Simulation summary

behierite (tantalum borate) (temperature: 300, grain: 20) was studied in Boltzmann equation in PET-MAD, on a structure that the potential relaxed and DFT didn't, where its average lattice thermal conductivity at 300 K from the Boltzmann transport equation with a machine-learned potential equals 40.45 W m-1 K-1, its κ_L along the highest-κ_L direction (BTE, MLIP, 300 K) equals 46.29 W m-1 K-1, its MLIP-BTE phonon thermal conductivity at 300 K, minimised over all directions equals 37.52 W m-1 K-1, its lattice thermal conductivity anisotropy ratio κ_max/κ_min at 300 K (BTE, machine-learned potential) equals 1.23, its average isotopically pure lattice thermal conductivity at 300 K (BTE, machine-learning potential) equals 40.60 W m-1 K-1 and its avg. phonon linewidth/frequency (300 K, BTE, ML potential) equals 0.7 %.

cubic Au2MnZn in Fm-3m, #225 was studied in DFT (PBE), where its theoretical density equals 13.11 g cm⁻³, its formation energy with respect to competing phases equals 18 meV per atom, its cohesive energy E_c equals 2.91 eV/atom and its electronic density of states at the Fermi level N(E_F) equals 0.43 per eV per atom.

Within r²SCAN+U, orthorhombic CrLi2O3 in Cmc21, #36 is found to have a maximum atomic magnetic moment μ_max of 1.53 μB, a magnetization of 0.37 T and an energy of the lowest non-ferromagnetic order relative to the ferromagnetic state of 1 meV per magnetic atom.

tetragonal CsCu2S2 in I4/mmm, #139 was studied in r2SCAN meta-GGA, where its cell volume per atom equals 22 A^3/atom.